MnV2S2Se2 (C2/m) (spins up-up-down) was studied in DFT-PBEsol, where its mean NN distance equals 2.380 Å.

Within DFT-r2SCAN, LaRhGe(100) (I41md) (8.7 Å film) is found to have a mean NN distance of 2.581 Å, an extent of the slab's atomic coordinates along the surface normal of 6.885 Å and a shortest interatomic distance d_min of 2.348 Å.

Mn2Ru5RhGa4 (Cm) (+3% biaxial strain in the (010) plane, other dimensions held) was studied in DFT-PBEsol (remark: not the ground state), where its mean NN distance equals 2.583 Å, its shortest Ru–neighbor distance in the first coordination shell equals 2.561 Å and its maximum first-shell bond length around ruthenium equals 3.097 Å.

Within DFT-r2SCAN, In2Ga2BAs5 (I-4m2) (+4.5% uniaxial strain along [110], other dimensions held) is found to have a mean NN distance of 2.455 Å, a shortest In–neighbor distance in the first coordination shell of 2.622 Å and a maximum first-shell bond length around indium of 2.630 Å.

Within DFT-r2SCAN, Mg2Zn2S3Te (Amm2) (-3.6% uniaxial strain along [010], other dimensions held) is found to have a mean NN distance of 2.396 Å, a shortest Zn–neighbor distance in the first coordination shell of 2.338 Å and a maximum first-shell bond length around zinc of 2.554 Å.

Within DFT-PBEsol, a (100)-cut slab of NiAl2 (about 8 Å thick ({100} on the underlying tetragonal axes), with In for the outermost Al) is found to have a mean NN distance of 2.504 Å, a vertical distance between the top and bottom atoms of 7.156 Å and a minimum distance d_min from a substitution site to any atom in the rest of the slab of 2.685 Å.

Within DFT-r2SCAN, TiCoPtZn (F-43m) (on the lattice of TiCoNiZn) is found to have a mean NN distance of 2.503 Å and a mean distance d_avg of the 8 nearest atoms from the Pt site of 2.503 Å.

Within DFT-r2SCAN, MgZnGa(110) (C2/m) (11.1 Å film) is found to have a mean NN distance of 2.635 Å, an extent of the slab's atomic coordinates along the surface normal of 10.12 Å and a shortest interatomic distance d_min of 2.459 Å.

Within r2SCAN+D3(BJ), a sheet of Ta2CrS6 (C2/m) (1 layer) is found to have a mean NN distance of 2.397 Å, a vertical distance between the top and bottom atoms of 2.910 Å, a lattice constant a of 3.392 Å and a length of lattice vector b of 17.60 Å.

Within DFT-r2SCAN, ZnInF6 (R-3) (+3.6% shear strain between [0001] and [1-100]) is found to have a mean NN distance of 1.946 Å, a shortest Zn–neighbor distance in the first coordination shell of 1.915 Å and a maximum first-shell bond length around zinc of 1.959 Å.

PbSnTeSe (Pmm2) (-1.5% uniaxial strain along [100], other dimensions held) was studied in DFT-HSE06, where its mean NN distance equals 2.992 Å, its shortest Te–neighbor distance in the first coordination shell equals 3.056 Å and its maximum first-shell bond length around tellurium equals 3.264 Å.

Au5Cu4Ge(101) (P4/mmm) (9.2 Å film) was studied in DFT-PBEsol, where its mean NN distance equals 2.597 Å, its extent of the slab's atomic coordinates along the surface normal equals 8.263 Å and its shortest interatomic distance d_min equals 2.520 Å.

Within DFT-r2SCAN, RuPtCu2Al2 (Fmm2) (on the lattice of RuCoCu2Al2) is found to have a mean NN distance of 2.422 Å and a mean distance d_avg of the 13 nearest atoms from the Pt site of 2.748 Å.

Within DFT-HSE06, NaO2Cl(100) (C2/c) (14.5 Å film) is found to have a mean NN distance of 1.762 Å, an extent of the slab's atomic coordinates along the surface normal of 13.12 Å and a shortest interatomic distance d_min of 1.549 Å.

NbWMo(100) (C2/m) (7.8 Å film) was studied in DFT-r2SCAN, where its mean NN distance equals 2.638 Å, its extent of the slab's atomic coordinates along the surface normal equals 6.409 Å and its shortest interatomic distance d_min equals 2.511 Å.

Within DFT-r2SCAN, Ta4Nb5 (P-3m1) (on the lattice of Ta4W5) is found to have a mean NN distance of 2.769 Å and a d_avg (Nb site to first-shell neighbours) of 2.888 Å.

LiBiOSe (P4/nmm) (-2.25% biaxial strain in the (001) plane, other dimensions held) was studied in DFT-r2SCAN, where its mean NN distance equals 2.403 Å, its shortest O–neighbor distance in the first coordination shell equals 2.311 Å and its maximum first-shell bond length around oxygen equals 2.311 Å.

TaRuAs (F-43m) (+3% biaxial strain in the (111) plane, other dimensions held) was studied in DFT-r2SCAN, where its mean NN distance equals 2.590 Å, its shortest Ta–neighbor distance in the first coordination shell equals 2.586 Å and its maximum first-shell bond length around tantalum equals 2.636 Å.

Within r2SCAN+rVV10, SnI2 (tin diiodide) (R-3m) (on the lattice of PbI2) is found to have a mean NN distance of 3.207 Å and a mean distance d_avg of the 6 nearest atoms from the Sn site of 3.207 Å.

Within DFT-PBEsol, Mg3CdPbSeTe4 (Cm) (on the lattice of Mg3CdHgSeTe4) is found to have a mean NN distance of 2.684 Å and a mean distance d_avg of the 4 nearest atoms from the Pb site of 2.969 Å.

Ag2MoTe4 (I-42m) was studied in rev-vdW-DF2, where its mean NN distance equals 2.655 Å, its lattice constant a equals 6.112 Å, its c-axis lattice parameter equals 11.47 Å and its mean distance d_avg of the 6 nearest atoms from the Ag site equals 2.854 Å.

Within DFT-HSE06, GaSiO3 (P-31m) (+1.5% shear strain between [1-100] and [0001]) is found to have a mean NN distance of 1.799 Å, a shortest Si–neighbor distance in the first coordination shell of 1.771 Å and a maximum first-shell bond length around silicon of 1.774 Å.

NbRuCoPt (Pmmm) (+3% biaxial strain in the (001) plane, other dimensions held) was studied in DFT-r2SCAN, where its mean NN distance equals 2.736 Å, its shortest Nb–neighbor distance in the first coordination shell equals 2.736 Å and its maximum first-shell bond length around niobium equals 2.772 Å.

Ge3Bi2Te6 (R-3m) (+1.8% shear strain between [1-100] and [0001]) was studied in r2SCAN+rVV10, where its mean NN distance equals 2.996 Å, its shortest Te–neighbor distance in the first coordination shell equals 2.964 Å and its maximum first-shell bond length around tellurium equals 3.272 Å.

Within DFT-PBEsol, Cu4AgAl5 (P4/mmm) (on the lattice of Cu4NiAl5) is found to have a mean NN distance of 2.522 Å and a mean distance d_avg of the 8 nearest atoms from the Ag site of 2.683 Å.

Within DFT-PBEsol, ordered Hf0.8Zr0.2Co(110) (P4/mmm) (6.6 Å film) is found to have a mean NN distance of 2.609 Å, an extent of the slab's atomic coordinates along the surface normal of 4.561 Å and a shortest interatomic distance d_min of 2.511 Å.

SnHg3S4(100) (I-42m) (15.0 Å film) was studied in DFT-r2SCAN, where its mean NN distance equals 2.476 Å, its extent of the slab's atomic coordinates along the surface normal equals 14.44 Å and its shortest interatomic distance d_min equals 2.336 Å.

Within DFT-HSE06, Ra2AsI(11-20) (R-3m) (9.8 Å film) is found to have a mean NN distance of 3.318 Å, an extent of the slab's atomic coordinates along the surface normal of 7.187 Å and a shortest interatomic distance d_min of 3.187 Å.

Within DFT-r2SCAN, MgPbP2 (I-42d) (on the lattice of MgGeP2) is found to have a mean NN distance of 2.406 Å and a mean distance d_avg of the 4 nearest atoms from the Pb site of 2.479 Å.

Within DFT-r2SCAN, LaCu3B (Pm-3m) (on the lattice of LaRh3B) is found to have a mean NN distance of 2.305 Å and a mean distance d_avg of the 2 nearest atoms from the Cu site of 2.129 Å.

Al8N2P4SbAs (Fmm2) (+4.5% uniaxial strain along [001], other dimensions held) was studied in DFT-r2SCAN, where its mean NN distance equals 2.280 Å, its shortest As–neighbor distance in the first coordination shell equals 2.442 Å and its maximum first-shell bond length around arsenic equals 2.453 Å.

V3MoCo3Al (P-6m2) (on the lattice of Ti3MoCo3Al) was studied in DFT-r2SCAN, where its mean NN distance equals 2.525 Å and its mean distance d_avg of the 12 nearest atoms from the V site equals 2.700 Å.